First-principles data

compound & symmetry & system & theory & result \\
\hline
IrCoY$_7$Te$_2$ & Cm, No. 8 & - & PBEsol+DMFT & γ 22.40 mJ/(mol K²) \\
MgHfCuAu & F-43m & - & DFT (r2SCAN) & energy above the hull (EAH) 33 meV/atom; atomization energy per atom 4.22 eV per atom; electronic DOS g(E$_F$) 0.43 per eV per atom; Sommerfeld parameter γ from the bare DOS at E$_F$ 4.04 mJ/(mol K²); mass per unit volume 11.26 g/cm^3; E$_{form}$ (SOC) -0.398 eV per atom \\
Ag$_2$Cs$_3$Br$_7$ & I4/mmm, No. 139 & - & r2SCAN+rVV10 & energy above the hull (EAH) 6 meV/atom; atomization energy per atom 2.84 eV per atom; electronic DOS g(E$_F$) 0.19 per eV per atom; Sommerfeld parameter γ from the bare DOS at E$_F$ 5.3 mJ/(mol K²); mass per unit volume 4.79 g/cm^3 \\
Pb$_3$Cd$_2$ZnV & C2/m, No. 12 & fixed VZnCd$_2$Ga$_3$ cell & PBEsol+DMFT & γ 27.923 mJ/(mol K²) \\
MoVP$_2$ & P$\bar{6}$m2, No. 187 & - & PBEsol+DMFT & γ 5.816 mJ/(mol K²) \\
magnesium germanium phosphide (MgGeP2) & I$\bar{4}$2d, No. 122 & - & DFT (r2SCAN) & average linear thermal expansion coefficient at 300 K 4.097 ppm/K; Grüneisen coefficient at a temperature of 300 K 0.539; C$_p$ at 300 K 86.76 J/(mol K); absolute entropy at 298.15 K 100.52 J/(mol K) \\
Ti2Ni3As4 & P21/m & - & PET-MAD, harmonic, at constant volume, on a structure that the potential relaxed and DFT didn't & harmonic heat capacity at 298 K by a learned potential 208.8 J/(mol K) \\
Al$_9$Ni$_3$Zr$_2$ & C2/c, No. 15 & - & DFT (r2SCAN) & energy above the hull (EAH) 52 meV/atom; atomization energy per atom 4.68 eV per atom; electronic DOS g(E$_F$) 0.37 per eV per atom; Sommerfeld parameter γ from the bare DOS at E$_F$ 12.0 mJ/(mol K²); mass per unit volume 4.79 g/cm^3 \\
BaLaPd10 & Pmmm & - & DFT (r2SCAN) & energy above the hull (EAH) 0.0 meV/atom; atomization energy per atom 4.40 eV per atom; electronic DOS g(E$_F$) 0.96 per eV per atom; Sommerfeld parameter γ from the bare DOS at E$_F$ 27.1 mJ/(mol K²); mass per unit volume 9.82 g/cm^3 \\
Co$_2$VTiSb$_2$ & P$\bar{4}$m2, No. 115 & - & PBEsol+DMFT & γ 45.672 mJ/(mol K²) \\
Ag$_5$BS$_4$ & Pmmn, No. 59 & - & DFT (r2SCAN) & phonon contribution to the entropy (T = 50 K) 68 J/(mol K); phonon contribution to the entropy (T = 100 K) 154 J/(mol K); phonon contribution to the entropy (T = 200 K) 277 J/(mol K); phonon contribution to the entropy (T = 298 K) 363 J/(mol K); phonon contribution to the entropy (T = 600 K) 526 J/(mol K); phonon contribution to the entropy (T = 1000 K) 651 J/(mol K) \\
NbSnCoO$_6$ & P321, No. 150 & - & PET-MAD, harmonic, on a structure that the potential relaxed and DFT didn't & ω$_{upper}$/ω$_{lower}$ of the lowest phonon gap (MLIP, 1 if none) 1; vibrational zero-point energy calculated with a machine learning force field 73.0 meV/atom; vibrational contribution to the entropy at T = 298 K (ML potential) 148.5 J/(mol K) \\